Calculated properties

rhombohedral CaZrO$_{3}$ (calcium zirconium oxide) [No. 148] was studied in HSE06, where its unit-cell volume (hexagonal axes) equals 409.0 Å³ and its number of formula units Z equals 6.
Within r2SCAN, cubic intermetallic VMnCo$_{2}$ [No. 225] is found to have a unit-cell volume (Z = 4) of 189.9 Å³.
Within PBEsol, PtNiGeSi [P21/m] is found to have a unit-cell volume of 112.7 Å³, a number of formula units Z of 2 and a volume per atom of 14.08 Å³.
orthorhombic intermetallic Y$_{13}$Ni$_{2}$Al$_{3}$ [No. 71] was studied in r2SCAN, where its unit-cell volume (36 atoms) equals 1005 Å³ and its volume per atom equals 27.93 Å³.
Within r2SCAN+rVV10, hexagonal Dy$_{9}$S$_{8}$F$_{11}$ [No. 194] is found to have a unit-cell volume (Z = 2) of 879.8 Å³.
Within PBEsol, monoclinic Ba$_{4}$C$_{4}$BrCl [No. 5] is found to have a unit-cell volume of 520.7 Å³ and a number of atoms in the cell of 20.
Within r2SCAN+rVV10, orthorhombic Mg$_{2}$MnN$_{2}$ (magnesium manganese nitride) [No. 72] is found to have a unit-cell volume of 243.4 Å³ and a number of atoms in the cell of 20.
Within SCAN, tetragonal intermetallic PtPd$_{3}$ [No. 139] is found to have a unit-cell volume (Z = 2) of 117.7 Å³.
monoclinic Sn$_{3}$ZnO$_{4}$ (tin zinc oxide) [No. 6] was studied in r2SCAN, where its unit-cell volume (8 atoms) equals 156.5 Å³.
rhombohedral CsScS$_{2}$ (cesium scandium sulfide) [No. 166] was studied in PBE, where its unit-cell volume (hexagonal axes) equals 314.3 Å³ and its number of atoms in the cell equals 12.
tetragonal Ba$_{2}$Pt$_{2}$Au$_{2}$BiAsP$_{2}$ [No. 99] was studied in MACE-MPA-0 (machine-learned potential), where its unit-cell volume equals 227.8 Å³ and its number of formula units Z equals 1.
hexagonal TaAs (tantalum arsenide) [No. 186] was studied in PBEsol, where its unit-cell volume equals 72.18 Å³ and its number of atoms in the cell equals 4.
Within r2SCAN, tetragonal LaAg$_{2}$Si$_{2}$ (lanthanum silver silicide) [No. 139] is found to have a unit-cell volume of 197.6 Å³ and a number of atoms in the cell of 10.
Within HSE06, monoclinic Ba$_{3}$Cd$_{2}$P$_{4}$ (barium cadmium phosphide) [No. 12] is found to have a unit-cell volume of 473.4 Å³ and a number of atoms in the cell of 18.
NbPbAs [P4/nmm] was studied in PBEsol, where its unit-cell volume (Z = 2) equals 125.0 Å³ and its volume per atom equals 20.83 Å³.
C9H3BCl4F2N2 [P-1] was studied in HSE06+D3(BJ), where its unit-cell volume (Z = 2) equals 584.9 Å³ and its volume per atom equals 13.93 Å³.